First-principles data

NiSO4 in Pmn21 / r2SCAN+U / mean force-constant self-term for Ni: 161 N/m / mean force-constant self-term for S: 1223 N/m / mean force-constant self-term for O: 374 N/m
Ga₂FeSe₄ in P4̄2m / DFT-r2SCAN / mean force-constant self-term for Fe: 121 N/m / mean force-constant self-term for Ga: 149 N/m / mean force-constant self-term for Se: 128 N/m
TiZnCu₂S₄ in I4̄2m / DFT-r2SCAN / mean force-constant self-term for Cu: 70 N/m / mean force-constant self-term for Zn: 97 N/m / mean force-constant self-term for Ti: 248 N/m / mean force-constant self-term for S: 152 N/m
Y₇GdO₁₂ in I2₁2₁2₁ / DFT-r2SCAN / mean force-constant self-term for Gd: 252 N/m / mean force-constant self-term for Y: 245 N/m / mean force-constant self-term for O: 162 N/m
chalcopyrite copper aluminum selenide / DFT-r2SCAN / mean force-constant self-term for Cu: 61 N/m / mean force-constant self-term for Al: 168 N/m / mean force-constant self-term for Se: 151 N/m
C₁₀H₁₂O₁₄Y₂ in P1̄ / r2SCAN+rVV10 / mean force-constant self-term for Y: 238 N/m / mean force-constant self-term for H: 237 N/m / mean force-constant self-term for C: 857 N/m / mean force-constant self-term for O: 444 N/m
popovite (Cu₅O₁₀As₂) / DFT-r2SCAN / mean force-constant self-term for Cu: 197 N/m / mean force-constant self-term for As: 721 N/m / mean force-constant self-term for O: 245 N/m
Ga₂Co₂₁B₆ in Fm3̄m / DFT-r2SCAN / mean force-constant self-term for Co: 177 N/m / mean force-constant self-term for Ga: 123 N/m / mean force-constant self-term for B: 164 N/m
α-osmium tetraphosphide / DFT-r2SCAN / mean force-constant self-term for Os: 329 N/m / mean force-constant self-term for P: 274 N/m
V₃FeO₈ in Cm / r2SCAN+U / mean force-constant self-term for Fe: 261 N/m / mean force-constant self-term for V: 445 N/m / mean force-constant self-term for O: 225 N/m
C₁₈H₂₀MnN₄O₈ in P1̄ / r2SCAN+rVV10 / mean force-constant self-term for N: 680 N/m / mean force-constant self-term for H: 234 N/m / mean force-constant self-term for Mn: 146 N/m / mean force-constant self-term for C: 834 N/m / mean force-constant self-term for O: 451 N/m
Mg₂VO₇P in Cm / DFT-r2SCAN / mean force-constant self-term for Mg: 140 N/m / mean force-constant self-term for V: 785 N/m / mean force-constant self-term for P: 984 N/m / mean force-constant self-term for O: 316 N/m
perovskite terbium scandate / DFT-r2SCAN / mean force-constant self-term for Tb: 224 N/m / mean force-constant self-term for Sc: 279 N/m / mean force-constant self-term for O: 177 N/m
In₄IrBa in Pmma / DFT-r2SCAN / mean force-constant self-term for Ba: 64 N/m / mean force-constant self-term for Ir: 147 N/m / mean force-constant self-term for In: 87 N/m
Au₂Ba₄AsP in P2/m / r2SCAN+rVV10 / mean force-constant self-term for Ba: 61 N/m / mean force-constant self-term for Au: 27 N/m / mean force-constant self-term for As: 65 N/m / mean force-constant self-term for P: 62 N/m
K2Ti4O9 in C2/m / DFT-r2SCAN / mean force-constant self-term for K: 39 N/m / mean force-constant self-term for Ti: 408 N/m / mean force-constant self-term for O: 217 N/m
Eu2TiO5 in Pnma / DFT-r2SCAN / mean force-constant self-term for Eu: 204 N/m / mean force-constant self-term for Ti: 453 N/m / mean force-constant self-term for O: 178 N/m
SnCa₅Se₆ in C2/m / r2SCAN+rVV10 / mean force-constant self-term for Ca: 77 N/m / mean force-constant self-term for Sn: 59 N/m / mean force-constant self-term for Se: 79 N/m
CuAu-I AlInAs₂ / r2SCAN+rVV10 / mean force-constant self-term for In: 143 N/m / mean force-constant self-term for Al: 149 N/m / mean force-constant self-term for As: 165 N/m
CrPSe₂S₂ in C2/m / r2SCAN+rVV10 / mean force-constant self-term for Cr: 184 N/m / mean force-constant self-term for P: 321 N/m / mean force-constant self-term for Se: 143 N/m / mean force-constant self-term for S: 158 N/m
AlBiS₂ in C2/c / DFT-r2SCAN / mean force-constant self-term for Bi: 49 N/m / mean force-constant self-term for Al: 139 N/m / mean force-constant self-term for S: 138 N/m
dirubidium pentasulfide in P2₁2₁2₁ / r2SCAN+rVV10 / mean force-constant self-term for Rb: 31 N/m / mean force-constant self-term for S: 134 N/m
MnK₆Te₄ in P6₃mc / r2SCAN+rVV10 / mean force-constant self-term for K: 27 N/m / mean force-constant self-term for Mn: 80 N/m / mean force-constant self-term for Te: 56 N/m
BaZn(SeO4)2 in R-3 / DFT-r2SCAN / mean force-constant self-term for Ba: 65 N/m / mean force-constant self-term for Zn: 124 N/m / mean force-constant self-term for Se: 938 N/m / mean force-constant self-term for O: 258 N/m
PtSeS in P3m1 / r2SCAN+rVV10 / mean force-constant self-term for Pt: 313 N/m / mean force-constant self-term for Se: 178 N/m / mean force-constant self-term for S: 159 N/m
Ag2CO3 in P21/m / DFT-r2SCAN / mean force-constant self-term for Ag: 88 N/m / mean force-constant self-term for C: 815 N/m / mean force-constant self-term for O: 372 N/m
YTe₂ in P4/nmm / r2SCAN+rVV10 / mean force-constant self-term for Y: 72 N/m / mean force-constant self-term for Te: 80 N/m
Ti₂NiO₅ in C2/c / r2SCAN+U / mean force-constant self-term for Ni: 189 N/m / mean force-constant self-term for Ti: 356 N/m / mean force-constant self-term for O: 215 N/m
SnAg₃Cl₈ in C222 / r2SCAN+rVV10 / mean force-constant self-term for Ag: 61 N/m / mean force-constant self-term for Sn: 223 N/m / mean force-constant self-term for Cl: 70 N/m
CoCN2 in P63/mmc / DFT-r2SCAN / mean force-constant self-term for Co: 140 N/m / mean force-constant self-term for C: 850 N/m / mean force-constant self-term for N: 483 N/m
GaIn₃P₄ in P4̄3m / DFT-r2SCAN / mean force-constant self-term for In: 147 N/m / mean force-constant self-term for Ga: 143 N/m / mean force-constant self-term for P: 172 N/m
TmCsSiS₄ in P2₁2₁2₁ / r2SCAN+rVV10 / mean force-constant self-term for Cs: 30 N/m / mean force-constant self-term for Tm: 127 N/m / mean force-constant self-term for Si: 328 N/m / mean force-constant self-term for S: 146 N/m